Computed values

tetragonal RuCoNi (I4mm) was studied in r2SCAN (remark: another spin order may be lower), where its total magnetic moment equals 3.14 μB/formula unit.
Within r2SCAN, orthorhombic ZrCr2Nb2N5 (Imm2) (remark: not the ground state) is found to have a total magnetic moment of 5.53 μB per formula unit.